Calculated properties

Calculations on Zn₄Ca₂Sr (Immm, No. 71) with DFT (r2SCAN) yield an unscreened intraband plasma energy of 4.71 eV, a smallest principal Drude plasma energy ħω_p of 4.21 eV, an energy of the lowest plasmon mode of 10.37 eV, a Q_LSP (−ε′/ε″) at 633 nm of 1.6, a solar absorptivity of the opaque material of 27 % and a visible light transmittance of a 10 nm film of 45 %. Calculations on AlIrV₂ (F-43m, No. 216) with DFT (r2SCAN) yield an unscreened intraband plasma energy of 3.17 eV, an energy of the lowest plasmon mode of 17.91 eV, a solar absorptivity of the opaque material of 49 %, a visible light transmittance of a 10 nm film of 14 % and an avg. Im ε_inter for λ from 800 to 2500 nm of 9.0. Calculations on Ni2AuSi4 (R-3m) with DFT (r2SCAN) yield an unscreened intraband plasma energy of 5.69 eV, a smallest principal Drude plasma energy ħω_p of 3.20 eV, an energy of the lowest plasmon mode of 19.16 eV, a solar absorptivity of the opaque material of 45 %, a visible light transmittance of a 10 nm film of 24 % and a width of the hyperbolic region of 0.00 eV. With DFT (r2SCAN), we obtain for In₂Pd₄ZrHf (P-6m2, No. 187) an unscreened intraband plasma energy of 4.61 eV, a smallest principal Drude plasma energy ħω_p of 3.92 eV, an energy of the lowest plasmon mode of 12.42 eV, a solar absorptivity of the opaque material of 48 %, a visible light transmittance of a 10 nm film of 28 % and a width of the hyperbolic region of 0.00 eV. Calculations on Mn2Fe (Cmcm) with DFT (r2SCAN) yield an unscreened intraband plasma energy of 3.36 eV, a smallest principal Drude plasma energy ħω_p of 2.97 eV, an energy of the lowest plasmon mode of 10.73 eV, a Q_LSP (−ε′/ε″) at 633 nm of 0.06, a solar absorptivity of the opaque material of 42 % and a visible light transmittance of a 10 nm film of 25 %. With DFT (r2SCAN), we obtain for La2Mg4NiPd (Amm2) an unscreened intraband plasma energy of 3.13 eV, a smallest principal Drude plasma energy ħω_p of 2.14 eV, an energy of the lowest plasmon mode of 11.10 eV, a Q_LSP (−ε′/ε″) at 633 nm of 0.34, a solar absorptivity of the opaque material of 38 % and a visible light transmittance of a 10 nm film of 23 %. Calculations on PtYCa (Pnma, No. 62) with DFT (r2SCAN) yield an unscreened intraband plasma energy of 2.06 eV, a smallest principal Drude plasma energy ħω_p of 1.87 eV, an energy of the lowest plasmon mode of 2.87 eV, an energy width of the transparent range above the plasmon of 0.00 eV, a Q_LSP (−ε′/ε″) at 633 nm of 0.44 and a solar absorptivity of the opaque material of 47 %. Calculations on YNi4In6 (I-42m) with DFT (r2SCAN) yield an unscreened intraband plasma energy of 2.42 eV, a smallest principal Drude plasma energy ħω_p of 2.26 eV, an energy of the lowest plasmon mode of 12.22 eV, a solar absorptivity of the opaque material of 44 %, a visible light transmittance of a 10 nm film of 15 % and a width of the hyperbolic region of 0.00 eV. With DFT (r2SCAN), we obtain for Zn₃Y (Pnma, No. 62) an unscreened intraband plasma energy of 3.78 eV, a smallest principal Drude plasma energy ħω_p of 3.21 eV, an energy of the lowest plasmon mode of 13.34 eV, a Q_LSP (−ε′/ε″) at 633 nm of 0.08, a solar absorptivity of the opaque material of 40 % and a visible light transmittance of a 10 nm film of 23 %. Calculations on Bi₂CeO₄Te (P4/mmm, No. 123) with r2SCAN+U yield an unscreened intraband plasma energy of 1.34 eV, a smallest principal Drude plasma energy ħω_p of 0.06 eV, an energy of the lowest plasmon mode of 5.37 eV, a solar absorptivity of the opaque material of 68 %, a visible light transmittance of a 10 nm film of 50 % and a width of the hyperbolic region of 0.06 eV. With DFT (r2SCAN), we obtain for Ga₃PtSr₂ (Pmm2, No. 25) an unscreened intraband plasma energy of 4.32 eV, a smallest principal Drude plasma energy ħω_p of 3.75 eV, an energy of the lowest plasmon mode of 3.06 eV, an energy width of the transparent range above the plasmon of 0.00 eV, a Q_LSP (−ε′/ε″) at 633 nm of 0.52 and a solar absorptivity of the opaque material of 42 %. Calculations on Bi₂IrHf₄ (I4/mcm, No. 140) with DFT (r2SCAN) yield an unscreened intraband plasma energy of 2.12 eV, a smallest principal Drude plasma energy ħω_p of 1.52 eV, an energy of the lowest plasmon mode of 15.81 eV, a solar absorptivity of the opaque material of 49 %, a visible light transmittance of a 10 nm film of 23 % and a width of the hyperbolic region of 0.00 eV. With DFT (r2SCAN), we obtain for MnTi₃C₂As₂ (P3m1, No. 156) an unscreened intraband plasma energy of 3.03 eV, a smallest principal Drude plasma energy ħω_p of 2.94 eV, an energy of the lowest plasmon mode of 20.98 eV, a solar absorptivity of the opaque material of 47 %, a visible light transmittance of a 10 nm film of 26 % and a width of the hyperbolic region of 0.00 eV. With DFT (r2SCAN), we obtain for Al₃Zr₄C₆ (P6₃/mmc, No. 194) an unscreened intraband plasma energy of 3.17 eV, a smallest principal Drude plasma energy ħω_p of 0.42 eV, an energy of the lowest plasmon mode of 0.87 eV, an interband absorption edge of 0.88 eV, an energy width of the transparent range above the plasmon of 0.01 eV and a solar absorptivity of the opaque material of 59 %. Calculations on Ga₂AuIrSr (P4/nmm, No. 129) with DFT (r2SCAN) yield an unscreened intraband plasma energy of 4.70 eV, a smallest principal Drude plasma energy ħω_p of 3.82 eV, an energy of the lowest plasmon mode of 12.33 eV, a Q_LSP (−ε′/ε″) at 633 nm of 0.43, a solar absorptivity of the opaque material of 33 % and a visible light transmittance of a 10 nm film of 25 %. Calculations on Y2Pt3Ge (R-3m) with DFT (r2SCAN) yield an unscreened intraband plasma energy of 4.66 eV, a smallest principal Drude plasma energy ħω_p of 3.54 eV, an energy of the lowest plasmon mode of 13.43 eV, a Q_LSP (−ε′/ε″) at 633 nm of 0.11, a solar absorptivity of the opaque material of 39 % and a visible light transmittance of a 10 nm film of 28 %. With DFT (r2SCAN), we obtain for W₃V₃B₄ (Amm2, No. 38) an unscreened intraband plasma energy of 4.20 eV, a smallest principal Drude plasma energy ħω_p of 3.55 eV, a solar absorptivity of the opaque material of 40 %, a visible light transmittance of a 10 nm film of 18 %, a width of the hyperbolic region of 0.00 eV and an avg. Im ε_inter for λ from 800 to 2500 nm of 44. Calculations on CuPt₂Cr (P4/mmm, No. 123) with DFT (r2SCAN) yield an unscreened intraband plasma energy of 5.07 eV, a smallest principal Drude plasma energy ħω_p of 4.73 eV, an energy of the lowest plasmon mode of 22.16 eV, a Q_LSP (−ε′/ε″) at 633 nm of 0.21, a solar absorptivity of the opaque material of 35 % and a visible light transmittance of a 10 nm film of 16 %. Calculations on V12Rh3Si (Pmmm) with DFT (r2SCAN) yield an unscreened intraband plasma energy of 2.51 eV, a smallest principal Drude plasma energy ħω_p of 1.67 eV, an energy of the lowest plasmon mode of 16.67 eV, a Q_LSP (−ε′/ε″) at 633 nm of 0.21, a solar absorptivity of the opaque material of 32 % and a visible light transmittance of a 10 nm film of 11 %. With DFT (r2SCAN), we obtain for IrRu₄Zr₅ (P4/mmm, No. 123) an unscreened intraband plasma energy of 4.33 eV, a smallest principal Drude plasma energy ħω_p of 4.06 eV, an energy of the lowest plasmon mode of 11.76 eV, a solar absorptivity of the opaque material of 44 %, a visible light transmittance of a 10 nm film of 25 % and a width of the hyperbolic region of 0.00 eV. With DFT (r2SCAN), we obtain for Pt₆TaY (P4/mmm, No. 123) an unscreened intraband plasma energy of 1.93 eV, a smallest principal Drude plasma energy ħω_p of 1.87 eV, an energy of the lowest plasmon mode of 13.18 eV, a solar absorptivity of the opaque material of 43 %, a visible light transmittance of a 10 nm film of 10 % and a width of the hyperbolic region of 0.00 eV. Calculations on Au₄Sc₃Si₂ (C2/m, No. 12) with DFT (r2SCAN) yield an unscreened intraband plasma energy of 3.51 eV, a smallest principal Drude plasma energy ħω_p of 3.16 eV, an energy of the lowest plasmon mode of 13.63 eV, a solar absorptivity of the opaque material of 45 %, a visible light transmittance of a 10 nm film of 27 % and a width of the hyperbolic region of 0.00 eV. With DFT (r2SCAN), we obtain for Rh₃HoB₂ (P6/mmm, No. 191) an unscreened intraband plasma energy of 4.93 eV, a smallest principal Drude plasma energy ħω_p of 2.94 eV, an energy of the lowest plasmon mode of 12.97 eV, a Q_LSP (−ε′/ε″) at 633 nm of 0.14, a solar absorptivity of the opaque material of 40 % and a visible light transmittance of a 10 nm film of 30 %. With DFT (r2SCAN), we obtain for SrPd3In3 (P63/m) an unscreened intraband plasma energy of 3.67 eV, a smallest principal Drude plasma energy ħω_p of 2.42 eV, an energy of the lowest plasmon mode of 7.74 eV, a Q_LSP (−ε′/ε″) at 633 nm of 0.75, a solar absorptivity of the opaque material of 33 % and a visible light transmittance of a 10 nm film of 33 %. With DFT (r2SCAN), we obtain for Hf2TiN (Immm) an unscreened intraband plasma energy of 3.68 eV, a smallest principal Drude plasma energy ħω_p of 2.93 eV, an energy of the lowest plasmon mode of 17.40 eV, a solar absorptivity of the opaque material of 46 %, a visible light transmittance of a 10 nm film of 24 % and a width of the hyperbolic region of 0.11 eV. With DFT (r2SCAN), we obtain for Zr2NiGa3 (Cm) an unscreened intraband plasma energy of 3.26 eV, a smallest principal Drude plasma energy ħω_p of 2.91 eV, an energy of the lowest plasmon mode of 16.21 eV, a solar absorptivity of the opaque material of 48 %, a visible light transmittance of a 10 nm film of 26 % and a width of the hyperbolic region of 0.00 eV. Calculations on CuYCaSi₃ (Fmmm, No. 69) with DFT (r2SCAN) yield an unscreened intraband plasma energy of 3.16 eV, a smallest principal Drude plasma energy ħω_p of 2.47 eV, an energy of the lowest plasmon mode of 14.88 eV, a solar absorptivity of the opaque material of 54 %, a visible light transmittance of a 10 nm film of 23 % and a width of the hyperbolic region of 0.00 eV. With r2SCAN+rVV10, we obtain for Sn₃Sb (P4/mmm, No. 123) an unscreened intraband plasma energy of 8.77 eV, a smallest principal Drude plasma energy ħω_p of 8.42 eV, an energy of the lowest plasmon mode of 14.26 eV, a Q_LSP (−ε′/ε″) at 633 nm of 2.6, a solar absorptivity of the opaque material of 11 % and a visible light transmittance of a 10 nm film of 17 %. Calculations on Lu₂CH₂ (P-3m1, No. 164) with DFT (r2SCAN) yield an unscreened intraband plasma energy of 1.91 eV, a smallest principal Drude plasma energy ħω_p of 1.78 eV, an energy of the lowest plasmon mode of 0.59 eV, an interband absorption edge of 0.96 eV, an energy width of the transparent range above the plasmon of 0.36 eV and a solar absorptivity of the opaque material of 69 %. With DFT (r2SCAN), we obtain for Mg2Pd4Al3 (C2/m) an unscreened intraband plasma energy of 6.21 eV, a smallest principal Drude plasma energy ħω_p of 5.70 eV, an energy of the lowest plasmon mode of 15.17 eV, a Q_LSP (−ε′/ε″) at 633 nm of 1.3, a solar absorptivity of the opaque material of 30 % and a visible light transmittance of a 10 nm film of 46 %. Calculations on ZrTaCo (Fddd) with DFT (r2SCAN) yield an unscreened intraband plasma energy of 2.21 eV, a smallest principal Drude plasma energy ħω_p of 2.03 eV, an energy of the lowest plasmon mode of 18.56 eV, a Q_LSP (−ε′/ε″) at 633 nm of 0.24, a solar absorptivity of the opaque material of 36 % and a visible light transmittance of a 10 nm film of 21 %. With DFT (r2SCAN), we obtain for La₄N₂BrCl (P-6m2, No. 187) an unscreened intraband plasma energy of 2.06 eV, a smallest principal Drude plasma energy ħω_p of 0.70 eV, an energy of the lowest plasmon mode of 2.51 eV, an energy width of the transparent range above the plasmon of 0.00 eV, a Q_LSP (−ε′/ε″) at 633 nm of 0.88 and a solar absorptivity of the opaque material of 49 %.